Simulation summary

compound	symmetry	method	remark	result
Ba4As2S	Fd-3m, #227	GGA-PBEsol	-	cell volume (Z = 8) 2385 Å³
Cs7CNBr6	P1, #1	r2SCAN meta-GGA	-	cell volume (Z = 1) 563.2 Å³; volume per atom 37.55 Å³
Zn2Ni3Ti	P4/mmm, #123	DFT-LDA	-	cell volume (6 atoms) 69.14 Å³
PaKRb2I8	P-1, #2	r2SCAN+rVV10	-	cell volume (12 atoms) 550.3 Å³
Pb2Tl2S3	R-3m, #166	rev-vdW-DF2	-	cell volume (hexagonal axes, Z = 3) 594.3 Å³
Fe2Co5Cs3Se10	I-4m2, #119	r2SCAN meta-GGA	-	cell volume 1032 Å³; number of atoms in the cell 40
ZrHf4Mg3N8	P-4m2, #115	revTPSS	-	cell volume 180.6 Å³; number of formula units Z 1
In2SeS	R3m, #160	SevenNet-0+D3(BJ) (machine-learned potential)	-	cell volume (hexagonal axes) 337.8 Å³; number of formula units Z 3
IrUGe2	Immm, #71	r2SCAN meta-GGA	doubtful	cell volume (Z = 8) 616.1 Å³
L12 Pd3Fe	-	SevenNet-l3i5 (machine-learned potential)	-	cell volume 59.22 Å³; number of atoms in the cell 4
Ba2Pt2Sb	C2/c	r2SCAN+rVV10	-	cell volume (20 atoms) 536.8 Å³
V2ZrMnO8	I-4m2, #119	r2SCAN+U	-	cell volume (Z = 2) 287.5 Å³
Pd2CaP2	I4/mmm, #139	r2SCAN meta-GGA	-	cell volume 166.8 Å³; number of formula units Z 2
Pb3Sn2Si3	P3m1, #156	RPBE	-	cell volume (Z = 1) 266.2 Å³
ordered K0.5Na0.5O	I4122, #98	r2SCAN meta-GGA	-	cell volume (32 atoms) 593.6 Å³
GdVO4	I41/amd	r2SCAN+U	-	cell volume (24 atoms) 330.2 Å³
Mo3TaN2	C2/m, #12	GGA-PBE	-	cell volume (Z = 4) 299.1 Å³; volume per atom 12.46 Å³
PdCs2Se8	I41/acd, #142	HSEsol	-	cell volume (88 atoms) 2885 Å³
Al3SbAs2	Cmc21, #36	GGA-PBE	-	cell volume (24 atoms) 613.5 Å³
Mo4W2Ta3	P-3m1, #164	HSE06 hybrid DFT	-	cell volume (9 atoms) 145.9 Å³
CoP2 (cobalt diphosphide)	P21/c, #14	PBE+U	-	cell volume (Z = 4) 156.7 Å³
scheelite-type hafnium orthosilicate	I41/a, #88	r2SCAN meta-GGA	-	cell volume (24 atoms) 233.0 Å³
AgIn2Sn	Cm	GGA-PBEsol	-	cell volume 186.1 Å³; number of atoms in the cell 8
BaNdO4B	P-62m, #189	r2SCAN meta-GGA	-	cell volume (21 atoms) 321.1 Å³
WRuNbTe6	P21, #4	r2SCAN+rVV10	-	cell volume 1878 Å³; number of atoms in the cell 72
rock-salt strontium selenide	Fm-3m, #225	SevenNet-0 (machine-learned potential)	-	cell volume 250.3 Å³; number of atoms in the cell 8
Ra2MnO6H6	P21/c, #14	r2SCAN+U	-	cell volume 347.1 Å³; number of atoms in the cell 30
Sr2MgWO6 (strontium magnesium tungstate)	C2/m, #12	r2SCAN meta-GGA	-	cell volume 247.0 Å³; number of atoms in the cell 20
CdPd5As	P4/mmm	GGA-PBEsol	-	cell volume 110.3 Å³; number of formula units Z 1; volume per atom 15.75 Å³
H5PCl2	Imm2	r2SCAN+D3(BJ)	-	cell volume 289.4 Å³; number of atoms in the cell 16
CuCo5	Amm2, #38	r2SCAN meta-GGA	-	cell volume 129.2 Å³; number of atoms in the cell 12
TiLi2Cl6	P-31m, #162	PET-OMAD-S+D3(BJ) (machine-learned potential)	-	cell volume 175.5 Å³; number of atoms in the cell 9